DFT results

With r2SCAN+rVV10 shifted to the HSE06 gap, we obtain for C2H12B2N2 in P21/c, #14 an E_onset (direct absorption, α = 1/μm) of 7.91 eV, a computed energy difference ΔE (absorption onset minus band gap) of 0.29 eV, an E_onset (direct absorption, α = 10/μm) of 8.05 eV, a direct contribution to the absorption coefficient at 589 nm of 0.00 per μm and an ideal solar conversion efficiency of a 0.5 micron thick PV cell without phonon-assisted absorption of 0.0 %.
With DFT (r2SCAN), we obtain for YIrH5 in Immm, #71 a ΔH_f of -0.6 eV atom⁻¹.
With DFT-PBEsol, we obtain for CoTiN in P4/nmm, #129 a density of 6.72 g/cm^3 and a total density of states (TDOS) at E_F of 0.46 per eV per atom.
Calculations on Nb3Mo3Ni2 in P4mm, #99 with hybrid DFT (HSE06) yield a ΔH_f of 0.1 eV atom⁻¹.